Calculated properties

crystal & case & theory & remark & result \\
\hline
InAlAs2(001)–HfSn interface & - & r2SCAN with HSE06 band edges & this method failed its lab check & electron barrier height 0.46 eV; hole barrier height 0.90 eV \\
6H-SiC(0001)–Pd2Si interface & - & r2SCAN with HSE06 band edges & this method failed its lab check & electron barrier height 1.48 eV; hole barrier height 1.43 eV \\
Mo2N on Si(111) & - & r2SCAN with HSE06 band edges & this method failed its lab check & electron barrier height 0.49 eV; hole barrier height 0.63 eV \\
TiN on ZnSe(001) & - & r2SCAN with HSE06 band edges & this method failed a lab check: a barrier's change between two contacts on one III–V crystal; this method failed a lab check: a barrier's change between two nitrides or other such compounds on Si or Ge & electron barrier height 1.02 eV; hole barrier height 1.27 eV \\
monoclinic Cu2SnS3(010) with an orthorhombic CuSe2(001) overlayer & - & r2SCAN+rVV10 with HSE06 band edges & this method failed a lab check: a barrier's change between two metals on one substrate & electron barrier height 0.04 eV; hole barrier height 0.56 eV \\
SiGe channel with a MgO dielectric & - & r2SCAN with hybrid band edges & a learned potential made the glass; this method failed its lab check & conduction band offset (CBO, MgO minus SiGe) 1.804 eV; valence band offset (VBO, barrier for holes from SiGe into MgO) 2.976 eV \\
Fm-3m Cu(111) on I41/amd HfSiO4(100) & - & r2SCAN+rVV10 with HSE06 band edges & this method failed a lab check: a barrier's change between two metals on one substrate & electron barrier height 2.69 eV; hole barrier height 4.60 eV \\
AlP(110)–TaB2 interface & - & r2SCAN with HSE06 band edges & this method failed a lab check: a barrier's change between two contacts on one III–V crystal; this method failed a lab check: a barrier's change between two nitrides or other such compounds on Si or Ge & electron barrier height 0.613 eV; hole barrier height 1.65 eV \\
ZnO(000-1)–ErSi interface & - & r2SCAN with HSE06 band edges & this method failed its lab check; 4f levels left out & electron barrier height -0.79 eV; hole barrier height 3.29 eV \\
Si channel with a Hf0.5Zr0.5O1.71N0.19 dielectric & - & r2SCAN with hybrid band edges & a learned potential made the glass; this method failed its lab check & conduction band offset (CBO, Hf0.5Zr0.5O1.71N0.19 minus Si) 0.899 eV; valence band offset (VBO, barrier for holes from Si into Hf0.5Zr0.5O1.71N0.19) 2.864 eV \\
P42/mnm IrO2(101) on Fm-3m Li2Te(111), fit 4 & - & r2SCAN+rVV10 with HSE06 band edges & this method failed a lab check: a barrier's change between two metals on one substrate & electron barrier height 2.63 eV; hole barrier height 0.287 eV \\
orthorhombic Si2N2O(010) with a tetragonal Ta2Ni(110) overlayer & - & r2SCAN+rVV10 with HSE06 band edges & this method failed a lab check: a barrier's change between two metals on one substrate & electron barrier height 4.04 eV; hole barrier height 2.61 eV \\
film of Cu(111) on HfO2(001) (tetragonal zirconia structure) & - & r2SCAN+rVV10 with HSE06 band edges & - & electron barrier height 1.75 eV \\
tetragonal PbClF(001) with a hexagonal Ru(10-10) overlayer & - & r2SCAN+rVV10 with HSE06 band edges & this method failed a lab check: a barrier's change between two metals on one substrate & electron barrier height 0.645 eV; hole barrier height 3.64 eV \\
Fm-3m ThSe(100) on P4/nmm LaSF(001) & - & r2SCAN+rVV10 with HSE06 band edges & this method failed a lab check: a barrier's change between two metals on one substrate & electron barrier height -0.28 eV; hole barrier height 2.63 eV \\
Si(111)–PdGa5 interface & - & r2SCAN with HSE06 band edges & this method failed its lab check & electron barrier height 0.75 eV; hole barrier height 0.37 eV \\
fluorine in an interstitial site at the Si0.5Ge0.5(001)/C49-TiSi2(010) interface & 1.62×10¹⁴ atoms/cm² & r2SCAN & another sort of site lies lower; an idealized interface; this method failed its lab check & electron Schottky barrier height 0.36 eV; hole Schottky barrier height 0.23 eV \\
A-Nd2O3(0001) with a CaF2-type NiSi2(111) overlayer & - & r2SCAN+rVV10 with HSE06 band edges & this method failed a lab check: a barrier's change between two metals on one substrate; 4f levels left out & electron barrier height 0.37 eV; hole barrier height 4.90 eV \\
ZnO(000-1)–CaAl2 interface & - & r2SCAN with HSE06 band edges & this method failed its lab check & electron barrier height -0.05 eV; hole barrier height 2.55 eV \\
cubic KCl(100) with a B1 NdSb(100) overlayer, lattice match 2 & - & r2SCAN+rVV10 with HSE06 band edges & this method failed a lab check: a barrier's change between two metals on one substrate; 4f levels left out & electron barrier height 2.36 eV; hole barrier height 4.23 eV \\
film of Al3Sc(111) on ZrO2-terminated BaZrO3(001) (cubic perovskite structure) & - & r2SCAN+rVV10 with HSE06 band edges & - & electron barrier height 0.95 eV \\
P63/mmc Mo2GaC(0001) on P-4m2 AlGaAs2(112) [zincblende (110)] & - & r2SCAN+rVV10 with HSE06 band edges & this method failed a lab check: a barrier's change between two metals on one substrate & electron barrier height 0.51 eV; hole barrier height 1.24 eV \\
rhombohedral NdAlO3(10-14) with a hexagonal Re(0001) overlayer, lattice match 3 & - & r2SCAN+rVV10 with HSE06 band edges & this method failed a lab check: a barrier's change between two metals on one substrate; 4f levels left out & electron barrier height 1.73 eV; hole barrier height 3.94 eV \\
Fm-3m Co2FeSi(100) on P4/nmm NaMgAs(001) & - & r2SCAN+rVV10 with HSE06 band edges & this method failed a lab check: a barrier's change between two metals on one substrate & electron barrier height 0.34 eV; hole barrier height 1.42 eV \\